Computed values

BBiCaS₄ in C2/m, #12; r²SCAN+rVV10 shifted to the HSE06 gap; long-wavelength index of refraction: 2.53; ion-clamped dielectric constant: 6.41; refractive index at 589 nm: 2.73; Δn (long-wavelength limit): 0.379; refractive-index anisotropy at 589 nm: 0.530; direct absorption edge (α = 1 μm⁻¹): 3.04 eV
FeGa₃La₄O₁₂ in P-1, #2; r²SCAN+U shifted to the HSE06 gap; long-wavelength index of refraction: 2.10; ion-clamped dielectric constant: 4.42; refractive index at 589 nm: 2.15; Δn (long-wavelength limit): 0.044; refractive-index anisotropy at 589 nm: 0.046; Abbe no.: 34
Al₂Cs₃F₉ in P6₃/mmc, #194; r²SCAN shifted to the HSE06 gap; long-wavelength index of refraction: 1.46; ion-clamped dielectric constant: 2.12; refractive index at 589 nm: 1.46; Δn (long-wavelength limit): 0.005; refractive-index anisotropy at 589 nm: 0.005; Abbe no.: 100
Rb3La2NpSe6 in C2/m; r²SCAN+rVV10 shifted to the HSE06 gap; long-wavelength index of refraction: 2.22; ion-clamped dielectric constant: 4.92; refractive index at 589 nm: 2.40; Δn (long-wavelength limit): 0.171; refractive-index anisotropy at 589 nm: 0.321; direct absorption edge (α = 1 μm⁻¹): 2.33 eV
C₁₂H₁₆N₂ in P2₁/c, #14; r²SCAN+rVV10 shifted to the HSE06 gap; long-wavelength index of refraction: 1.61; ion-clamped dielectric constant: 2.60; refractive index at 589 nm: 1.63; Δn (long-wavelength limit): 0.129; refractive-index anisotropy at 589 nm: 0.137; Abbe no.: 60
Pb₃S₆Tl₂U in C2/m, #12; r²SCAN+rVV10 shifted to the HSE06 gap; long-wavelength index of refraction: 2.86; ion-clamped dielectric constant: 8.16; refractive index at 589 nm: 3.13; Δn (long-wavelength limit): 0.033; refractive-index anisotropy at 589 nm: 0.040; direct absorption edge (α = 1 μm⁻¹): 2.44 eV
CsGaS₃ in P2₁/c, #14; r²SCAN+rVV10 shifted to the HSE06 gap; long-wavelength index of refraction: 2.04; ion-clamped dielectric constant: 4.17; refractive index at 589 nm: 2.11; Δn (long-wavelength limit): 0.172; refractive-index anisotropy at 589 nm: 0.191; Abbe no.: 23
LuMnRbSe₃ in Cmcm, #63; r²SCAN+rVV10 shifted to the HSE06 gap; long-wavelength index of refraction: 2.29; ion-clamped dielectric constant: 5.25; refractive index at 589 nm: 2.43; Δn (long-wavelength limit): 0.189; refractive-index anisotropy at 589 nm: 0.265; Abbe no.: 11
Nb₂O₆Pb in R3, #146; r²SCAN shifted to the HSE06 gap; long-wavelength index of refraction: 2.28; ion-clamped dielectric constant: 5.18; refractive index at 589 nm: 2.35; Δn (long-wavelength limit): 0.062; refractive-index anisotropy at 589 nm: 0.067; Abbe no.: 22; vs experiment: Nb2O6Pb (changbaiite (trigonal), R3m): refractive index 2.476 (at 589 nm, in the basal plane)
Rb2P3 in Fddd; r²SCAN+rVV10 shifted to the HSE06 gap; long-wavelength index of refraction: 2.43; ion-clamped dielectric constant: 5.91; refractive index at 589 nm: 3.63; Δn (long-wavelength limit): 0.642; refractive-index anisotropy at 589 nm: 2.238; direct absorption edge (α = 1 μm⁻¹): 1.98 eV
Ba2ScOsO6 in Fm-3m; r²SCAN shifted to the HSE06 gap; long-wavelength index of refraction: 2.32; ion-clamped dielectric constant: 5.37; refractive index at 589 nm: 2.53; direct absorption edge (α = 1 μm⁻¹): 2.68 eV; theoretical energy difference ΔE (absorption onset minus band gap): 0.98 eV; direct absorption edge (α = 10 μm⁻¹): 2.78 eV
C₂H₆N₄O in P2₁/c, #14; r²SCAN+rVV10 shifted to the HSE06 gap; long-wavelength index of refraction: 1.67; ion-clamped dielectric constant: 2.80; refractive index at 589 nm: 1.70; Δn (long-wavelength limit): 0.309; refractive-index anisotropy at 589 nm: 0.331; Abbe no.: 38
tetradymite (Bi₂STe₂); r²SCAN+rVV10 shifted to the HSE06 gap; long-wavelength index of refraction: 4.29; ion-clamped dielectric constant: 18.4; refractive index at 589 nm: 5.97; Δn (long-wavelength limit): 0.324; refractive-index anisotropy at 589 nm: 1.006; direct absorption edge (α = 1 μm⁻¹): 1.20 eV
CaHgF6 in R-3; r²SCAN shifted to the HSE06 gap; long-wavelength index of refraction: 1.80; ion-clamped dielectric constant: 3.24; refractive index at 589 nm: 1.92; Δn (long-wavelength limit): 0.050; refractive-index anisotropy at 589 nm: 0.064; direct absorption edge (α = 1 μm⁻¹): 3.33 eV
C₉H₈N₄O₂S in P-1, #2; r²SCAN+rVV10 shifted to the HSE06 gap; long-wavelength index of refraction: 1.87; ion-clamped dielectric constant: 3.49; refractive index at 589 nm: 1.93; Δn (long-wavelength limit): 0.319; refractive-index anisotropy at 589 nm: 0.369; direct absorption edge (α = 1 μm⁻¹): 2.70 eV
BrC₂LaO₆ in C2/c, #15; r²SCAN shifted to the HSE06 gap; long-wavelength index of refraction: 1.81; ion-clamped dielectric constant: 3.27; refractive index at 589 nm: 1.85; Δn (long-wavelength limit): 0.398; refractive-index anisotropy at 589 nm: 0.446; Abbe no.: 30
CdGdKTe₃ in Cmcm, #63; r²SCAN+rVV10 shifted to the HSE06 gap; long-wavelength index of refraction: 2.59; ion-clamped dielectric constant: 6.70; refractive index at 589 nm: 2.90; Δn (long-wavelength limit): 0.115; refractive-index anisotropy at 589 nm: 0.218; direct absorption edge (α = 1 μm⁻¹): 2.45 eV
CoMg₃₀O₃₂Sr in P4/mmm, #123; r²SCAN+U shifted to the HSE06 gap; long-wavelength index of refraction: 1.70; ion-clamped dielectric constant: 2.90; refractive index at 589 nm: 1.72; Δn (long-wavelength limit): 0.004; refractive-index anisotropy at 589 nm: 0.005; Abbe no.: 64
SrMgMn(PO4)2 in P-1; r²SCAN+U shifted to the HSE06 gap; long-wavelength index of refraction: 1.66; ion-clamped dielectric constant: 2.77; refractive index at 589 nm: 1.68; Δn (long-wavelength limit): 0.019; refractive-index anisotropy at 589 nm: 0.020; Abbe no.: 70
In₆O₁₂Te in R-3, #148; r²SCAN shifted to the HSE06 gap; long-wavelength index of refraction: 2.00; ion-clamped dielectric constant: 3.98; refractive index at 589 nm: 2.05; Δn (long-wavelength limit): 0.019; refractive-index anisotropy at 589 nm: 0.018; Abbe no.: 24
F₈HgNa₂Tl in P-1, #2; r²SCAN shifted to the HSE06 gap; long-wavelength index of refraction: 1.72; ion-clamped dielectric constant: 2.97; refractive index at 589 nm: 1.86; Δn (long-wavelength limit): 0.320; refractive-index anisotropy at 589 nm: 0.484; direct absorption edge (α = 1 μm⁻¹): 2.27 eV
AuGdLa₂O₆ in P-1, #2; r²SCAN shifted to the HSE06 gap; long-wavelength index of refraction: 2.12; ion-clamped dielectric constant: 4.50; refractive index at 589 nm: 2.18; Δn (long-wavelength limit): 0.216; refractive-index anisotropy at 589 nm: 0.252; Abbe no.: 25
Br₂ClRbSn in I4/mcm, #140; r²SCAN+rVV10 shifted to the HSE06 gap; long-wavelength index of refraction: 2.23; ion-clamped dielectric constant: 4.98; refractive index at 589 nm: 2.49; Δn (long-wavelength limit): 0.080; refractive-index anisotropy at 589 nm: 0.136; direct absorption edge (α = 1 μm⁻¹): 1.46 eV
MnP2O7 in P-1; r²SCAN+U shifted to the HSE06 gap; long-wavelength index of refraction: 1.88; ion-clamped dielectric constant: 3.54; refractive index at 589 nm: 1.95; Δn (long-wavelength limit): 0.079; refractive-index anisotropy at 589 nm: 0.099; Abbe no.: 15